Simulation summary

## TiW3S7Te [P3m1]
rVV10 results
unit cell volume (12 atoms): 236.4 Å³

## Pb2Sn4Se3Te3 [P2/m]
SevenNet-0 (machine-learned potential) results
unit cell volume: 372.7 Å³
number of formula units Z: 1
volume per atom: 31.06 Å³

## Sr2ZnCd3Al2Si2 [C2]
r²SCAN results
unit cell volume: 446.5 Å³
number of formula units Z: 2

## Sr2CdH6 (strontium cadmium hydride) [P-3m1]
LDA results
unit cell volume (9 atoms): 105.8 Å³

## PbHg3Te4 (lead mercury telluride) [P-43m]
PET-MAD-S 1.6 (machine-learned potential) results
unit cell volume (Z = 1): 307.7 Å³

## gamma-indium sulfide
PET-OMat-S+D3(BJ) (machine-learned potential) results
unit cell volume (Z = 1): 111.5 Å³

## Sr2CaS3 (strontium calcium sulfide) [P-3m1]
SOGGA results
unit cell volume (6 atoms): 150.2 Å³

## ordered In0.5Ga0.5Se [R3m]
PET-MAD-S 1.6+D3(BJ) (machine-learned potential) results
unit cell volume (hexagonal axes): 321.0 Å³
number of atoms in the cell: 12

## Mg-Bi compound Mg3Bi4 [R-3m]
optB86b-vdW results
unit cell volume (hexagonal axes, 21 atoms): 708.5 Å³

## Sr-Ga compound SrGa6 [P4/mmm]
r²SCAN results
unit cell volume: 146.1 Å³
number of formula units Z: 1
volume per atom: 20.87 Å³

## InGa4Sb5 (indium gallium antimonide) [R3m]
LDA results
unit cell volume (hexagonal axes): 869.7 Å³
number of formula units Z: 3
volume per atom: 28.99 Å³

## 2H-tin disulfide [P-3m1]
r2SCAN+rVV10 results
unit cell volume (Z = 1): 68.97 Å³